{"formula": "K3AuI", "sg": "P2_1/m", "xc": "r2SCAN+rVV10", "E_above_hull [meV atom⁻¹]": 66, "cohesion energy [eV per atom]": 2.33, "electronic DOS g(E_F) [per eV per atom]": 0.24, "γ_bare [mJ/(mol K²)]": 2.85, "ρ_calc [g/cm³]": 3.60, "formation enthalpy with spin-orbit coupling [eV per atom]": -0.711}
{"formula": "NiFe2Se4", "sg": "C2/m", "case": "-2.25% biaxial strain in (001), no Poisson relaxation", "xc": "PBEsol+DMFT", "electronic heat capacity coefficient [mJ/(mol K²)]": 84.21}
{"formula": "La2Co2Ni15", "sg": "R-3m", "xc": "r2SCAN meta-GGA", "E_above_hull [meV atom⁻¹]": 39, "cohesion energy [eV per atom]": 4.70, "electronic DOS g(E_F) [per eV per atom]": 0.92, "γ_bare [mJ/(mol K²)]": 41.0, "ρ_calc [g/cm³]": 8.71}
{"formula": "Sc5TaCo6", "sg": "Immm", "xc": "r2SCAN meta-GGA", "E_above_hull [meV atom⁻¹]": 0.0, "cohesion energy [eV per atom]": 5.01, "electronic DOS g(E_F) [per eV per atom]": 0.32, "γ_bare [mJ/(mol K²)]": 9.1, "ρ_calc [g/cm³]": 6.89, "formation enthalpy with spin-orbit coupling [eV per atom]": -0.311}